First-principles data

BaNi2BeGe [Cmcm], no spin by r²SCAN+rVV10 => ρ 5.33 g/cc, atomisation energy per atom 4.22 eV/atom, DOS at E_F 0.487 per eV per atom
tetragonal ScGeTe [P4/nmm] by r2SCAN => ρ 6.09 g/cc, ΔE vs. competing phases 141 meV per atom, atomisation energy per atom 4.25 eV/atom, DOS at E_F 0.47 per eV per atom
tetragonal CsNiO2 [I-42d] by r²SCAN+U => ρ 5.27 g/cc, ΔE vs. competing phases 75 meV per atom
tetragonal Y2Pt2SbAs [P-4m2] by PBE => ρ 9.13 g/cc, ΔE vs. competing phases 63 meV per atom, atomisation energy per atom 5.35 eV/atom, DOS at E_F 0.009 per eV per atom
monoclinic Na5VO4F2 [P2_1/c] by r2SCAN => ρ 2.58 g/cc, ΔE vs. competing phases 37 meV per atom, atomisation energy per atom 4.44 eV/atom
orthorhombic Ca13Ni2Sn2 [Immm] by r2SCAN => ρ 2.61 g/cc, atomisation energy per atom 2.74 eV/atom, DOS at E_F 0.556 per eV per atom
hexagonal AgBiSe2 [P6_3mc] by r²SCAN+rVV10 => ρ 7.24 g/cc, ΔE vs. competing phases 31 meV per atom, atomisation energy per atom 3.08 eV/atom [experimental value: AgBiSe2 (P-3m1): density = 7.95 g/cm³ (300 K, X-ray density)]
triclinic K3TcO2(CN)4 [P-1] by r2SCAN => ρ 2.18 g/cc, atomisation energy per atom 5.16 eV/atom
monoclinic Li3Cr3VO8 [C2/m] by r²SCAN+U => ρ 4.21 g/cc, ΔE vs. competing phases 48 meV per atom
orthorhombic ScRuB4 [Cmmm] by r2SCAN => ρ 5.56 g/cc, atomisation energy per atom 6.51 eV/atom, DOS at E_F 0.198 per eV per atom
LuAg2ScO4 [P2/m] by r2SCAN => ρ 7.07 g/cc, ΔE vs. competing phases 10 meV per atom, atomisation energy per atom 5.66 eV/atom
cubic WRuSi [F-43m] by PBEsol => ρ 10.80 g/cc, mean nearest-neighbour (NN) spacing 2.500 Å, unit cell dimension a 5.774 Å, average distance from the W site to its 4 nearest neighbors 2.500 Å
LiCoF4 [Cmmm] by r2SCAN => ρ 3.75 g/cc, ΔE vs. competing phases -22 meV per atom, atomisation energy per atom 4.17 eV/atom
tetragonal LaNiGe [I4_1md] by r2SCAN => ρ 7.08 g/cc, ΔE vs. competing phases -32 meV per atom, atomisation energy per atom 4.92 eV/atom, DOS at E_F 0.75 per eV per atom
marcasite-type MnSb2 [Pnnm], no spin by r2SCAN => ρ 8.03 g/cc, atomisation energy per atom 2.52 eV/atom, DOS at E_F 1.47 per eV per atom
alpha-quartz GeO2 [P3121] by r²SCAN+rVV10 => ρ 4.39 g/cc, atomisation energy per atom 5.01 eV/atom [experimental value: density = 4.28 g/cm³ (hexagonal quartz-like), cohesive energy = 4.9094 eV per atom (hexagonal, 0 K)]
rhombohedral La2FeRhO6 [R-3] by r²SCAN+U => ρ 7.22 g/cc, ΔE vs. competing phases 9 meV per atom
tetragonal RbSn2Cl5 [I4/mcm] by r²SCAN+rVV10 => ρ 3.70 g/cc, ΔE vs. competing phases -16 meV per atom, atomisation energy per atom 3.32 eV/atom
cubic Ba2MnIrO6 [Fm-3m] by r²SCAN+U => ρ 7.55 g/cc, ΔE vs. competing phases 19 meV per atom
LiBF4 [I-4] by r2SCAN => ρ 1.76 g/cc, atomisation energy per atom 5.04 eV/atom [experimental value: LiBF4 (orthorhombic): density = 1.967 g/cm³]
tetragonal Na2CaSb2 [P4/mbm] by r²SCAN+rVV10 => ρ 3.55 g/cc, atomisation energy per atom 2.63 eV/atom
lepidocrocite (FeO(OH)) [Cmc2_1] by r²SCAN+U => ρ 3.95 g/cc, ΔE vs. competing phases 26 meV per atom [experimental value: density = 3.961 g/cm³ (lepidocrocite, X-ray)]
anorpiment (As2S3) by r²SCAN+rVV10 => ρ 3.31 g/cc, ΔE vs. competing phases 6 meV per atom, atomisation energy per atom 3.24 eV/atom [experimental value: As2S3 (orpiment, P21/c): density = 3.5 g/cm³; As2S3 (phase not stated): cohesive energy = 3.32 eV per atom (heats of formation)]
tetragonal ScCu2Si2 [I4/mmm] by PBEsol => ρ 5.305 g/cc, mean nearest-neighbour (NN) spacing 2.421 Å, unit cell dimension a 3.777 Å, cell parameter along the c axis 10.01 Å, average distance from the Cu site to its 4 nearest neighbors 2.333 Å
tetragonal RbTiF5 [P4/mmm] by r²SCAN+U => ρ 3.04 g/cc, ΔE vs. competing phases 21 meV per atom
tetragonal AcOCl [P4/nmm] by r2SCAN => ρ 7.14 g/cc, ΔE vs. competing phases -235 meV per atom, atomisation energy per atom 6.07 eV/atom [experimental value: density = 7.23 g/cm³ (PbFCl type, X-ray density from lattice constants, X-ray diffraction)]
CsBiCoO4 [P1] by r²SCAN+U => ρ 5.26 g/cc, ΔE vs. competing phases 184 meV per atom
tetragonal Mg2Co4GeO8 [I4/mmm] by r²SCAN+U => ρ 5.33 g/cc, ΔE vs. competing phases 5 meV per atom
tetragonal PtPb4 [P4/nbm] by r2SCAN => ρ 12.33 g/cc, ΔE vs. competing phases -34 meV per atom, atomisation energy per atom 3.56 eV/atom, DOS at E_F 0.47 per eV per atom
tetragonal CsHg2F6 [P4/mmm] by r2SCAN => ρ 6.14 g/cc, atomisation energy per atom 2.55 eV/atom, DOS at E_F 0.278 per eV per atom
cubic La3SnC [Pm-3m] by r²SCAN+rVV10 => ρ 6.46 g/cc, atomisation energy per atom 5.40 eV/atom, DOS at E_F 0.48 per eV per atom
tetragonal TaNi4 [I4/m] by PBE => ρ 11.39 g/cc, ΔE vs. competing phases 34 meV per atom, atomisation energy per atom 5.69 eV/atom, DOS at E_F 1.34 per eV per atom